Calculated properties

Compound & Symmetry & Method & Result \\
\hline
CaCo2SiGa & I4mm & r²SCAN & conventional cell volume 155.6 Å³; number of atoms in the cell 10 \\
CoCrBr4 & P21212 & r²SCAN+U+rVV10 & unit cell volume 302.3 Å³; number of formula units Z 2 \\
monoclinic GeSi₂N₄ & Pm & PET-OMAD-S+D3(BJ) (machine-learned potential) & unit cell volume 153.1 Å³; number of atoms in the cell 14 \\
HfBi2 & Pnma & r²SCAN & unit cell volume (Z = 4) 318.2 Å³ \\
monoclinic LaCuO₂ & P2₁/m & r²SCAN+U+rVV10 & unit cell volume 119.6 Å³; number of atoms in the cell 8 \\
GaAl3As4 & Pmm2 & GGA-PBEsol & unit cell volume 183.9 Å³; number of atoms in the cell 8; volume per atom 22.98 Å³ \\
orthorhombic TaNbAu₄ & Cmmm & PET-OMat-S (machine-learned potential) & cell volume 209.7 Å³; number of formula units Z 2 \\
triclinic HfZrTi₂O₈ & P1 & PBE+rVV10L & unit cell volume 132.1 Å³; number of formula units Z 1; volume per atom 11.01 Å³ \\